Calculated properties

crystal; space group; functional; result
rock-salt VC; Fm-3m; GFN1-xTB (tight binding); "unit-cell volume 70.21 Å³; number of atoms in the cell 8"
MgMn4Ge3; Ama2; r²SCAN; "volume of the conventional unit cell 482.9 Å³; number of atoms in the cell 32"
ordered Mg0.25Cd0.5Hg0.25S; Cm; SevenNet-l3i5+D3(BJ) (machine-learned potential); "unit cell volume 394.6 Å³; number of atoms in the cell 16; volume per atom 24.66 Å³"
NaCuCl2; P3m1; PBE+SOC; "volume of the unit cell (Z = 1) 97.26 Å³; volume per atom 24.31 Å³"
RbLi4La; P6/mmm; PET-OMat-S (machine-learned potential); "unit-cell volume (6 atoms) 215.4 Å³; volume per atom 35.90 Å³"
chalcopyrite AgFeSe2; -; vdW-DF2; cell volume V (Z = 4) 424.8 Å³
Cr7ThTiSn8As7O48; C2; r²SCAN+U; "unit cell volume 1539 Å³; number of atoms in the cell 144"
Li2NiMo3N6; P6322; r²SCAN; "unit cell volume 222.7 Å³; number of atoms in the cell 24"
Cs2Au2SeS; Amm2; r²SCAN; cell volume V (12 atoms) 424.9 Å³
BaZnCd6; P4/mmm; HSE06; "cell volume V 211.1 Å³; number of formula units Z 1"
Cd3ZnTe4; Cm; GGA-PBEsol; "unit cell volume 521.5 Å³; number of formula units Z 2"
Fe6Co; R-3m; r²SCAN; unit cell volume (hexagonal axes, Z = 3) 241.5 Å³